Computed values

Co$_{5}$Ni$_{3}$ in #65
functional: r²SCAN
remark: metallic, and in good metals electrons carry most of the heat
B/G: 2.93
v$_{l}$: 5.89 km/s
transverse elastic wave velocity v$_{t}$: 2.85 km/s
v$_{m}$: 3.21 km/s
characteristic Debye temperature Θ: 434 K
κ$_{min}$: 1.3 W/m·K

SrMg$_{5}$Ge$_{2}$ in #71
functional: r²SCAN
remark: metallic, and in good metals electrons carry most of the heat
B/G: 1.26
v$_{l}$: 5.46 km/s
transverse elastic wave velocity v$_{t}$: 3.39 km/s
v$_{m}$: 3.74 km/s
characteristic Debye temperature Θ: 389 K
κ$_{min}$: 0.83 W/m·K

Na$_{3}$Ir(NO$_{2}$)$_{6}$ in #166
functional: r²SCAN
B/G: 2.10
v$_{l}$: 4.32 km/s
transverse elastic wave velocity v$_{t}$: 2.33 km/s
v$_{m}$: 2.60 km/s
characteristic Debye temperature Θ: 337 K
κ$_{min}$: 0.95 W/m·K

MgTaNiIr in #216
functional: r²SCAN
B/G: 2.46
v$_{l}$: 4.91 km/s
transverse elastic wave velocity v$_{t}$: 2.52 km/s
v$_{m}$: 2.82 km/s
characteristic Debye temperature Θ: 343 K
κ$_{min}$: 0.92 W/m·K

HfVCAs in #186
functional: r²SCAN
remark: metallic, and in good metals electrons carry most of the heat
B/G: 1.49
v$_{l}$: 6.16 km/s
transverse elastic wave velocity v$_{t}$: 3.67 km/s
v$_{m}$: 4.06 km/s
characteristic Debye temperature Θ: 505 K
κ$_{min}$: 1.3 W/m·K

K$_{2}$ZrH$_{6}$ in #40
functional: r²SCAN
B/G: 1.66
v$_{l}$: 5.08 km/s
transverse elastic wave velocity v$_{t}$: 2.94 km/s
v$_{m}$: 3.26 km/s
characteristic Debye temperature Θ: 411 K
κ$_{min}$: 1.1 W/m·K

Fe5Co24 in I-43m
functional: r²SCAN
remark: metallic, and in good metals electrons carry most of the heat
B/G: 2.97
v$_{l}$: 5.88 km/s
transverse elastic wave velocity v$_{t}$: 2.84 km/s
v$_{m}$: 3.19 km/s
characteristic Debye temperature Θ: 427 K
κ$_{min}$: 1.3 W/m·K

Ca$_{2}$Pt$_{3}$O$_{8}$ in #12
functional: r²SCAN
B/G: 2.95
v$_{l}$: 4.96 km/s
transverse elastic wave velocity v$_{t}$: 2.40 km/s
v$_{m}$: 2.69 km/s
characteristic Debye temperature Θ: 340 K
κ$_{min}$: 0.98 W/m·K

C$_{12}$H$_{14}$CdCl$_{2}$N$_{2}$ in #14
functional: r²SCAN+rVV10
B/G: 2.21
v$_{l}$: 3.38 km/s
transverse elastic wave velocity v$_{t}$: 1.80 km/s
v$_{m}$: 2.01 km/s
characteristic Debye temperature Θ: 276 K
κ$_{min}$: 0.83 W/m·K

Sc$_{5}$RuIn$_{4}$ in #123
functional: r²SCAN
remark: metallic, and in good metals electrons carry most of the heat
B/G: 2.52
v$_{l}$: 4.45 km/s
transverse elastic wave velocity v$_{t}$: 2.27 km/s
v$_{m}$: 2.54 km/s
characteristic Debye temperature Θ: 273 K
κ$_{min}$: 0.65 W/m·K

Ca$_{2}$Cu$_{5}$Zn$_{4}$ in #69
functional: r²SCAN
remark: metallic, and in good metals electrons carry most of the heat
B/G: 2.52
v$_{l}$: 4.49 km/s
transverse elastic wave velocity v$_{t}$: 2.29 km/s
v$_{m}$: 2.56 km/s
characteristic Debye temperature Θ: 299 K
κ$_{min}$: 0.77 W/m·K

Y3Si2 in Immm
functional: r²SCAN
remark: metallic, and in good metals electrons carry most of the heat
B/G: 1.56
v$_{l}$: 5.29 km/s
transverse elastic wave velocity v$_{t}$: 3.11 km/s
v$_{m}$: 3.44 km/s
characteristic Debye temperature Θ: 355 K
κ$_{min}$: 0.77 W/m·K